Computed values

monoclinic Ba2SrCaSe4 (space group P2/m), p-type transport / r2SCAN + SOC / thermoelectric power (TEP) at 900 K with doping of 1e+18 per cubic centimetre: 678 μV/K / thermoelectric power (TEP) at 900 K with doping of 1e+19 per cubic centimetre: 480 μV/K / thermoelectric power (TEP) at 900 K with doping of 1e+20 per cubic centimetre: 287 μV/K / thermoelectric power (TEP) at 900 K with doping of 1e+21 per cubic centimetre: 128 μV/K